crystal	symmetry	functional	remark	result
Ti6Si2CN2	C2	PET-MAD-S 1.6 (machine-learned potential)	-	unit cell volume 285.7 Å³; number of formula units Z 2; volume per atom 12.99 Å³
RbLuO2	R-3m	DFT (r2SCAN)	-	conventional cell volume (hexagonal axes, 12 atoms) 196.3 Å³
BiMnF6	R-3	DFT-PBEsol	doubtful: it relaxed to a cell whose proportions differ from the given one's by over 8%	volume of the unit cell (hexagonal axes, Z = 3) 414.6 Å³
TaWSi	P3m1	DFT (r2SCAN)	-	conventional cell volume 49.66 Å³; number of formula units Z 1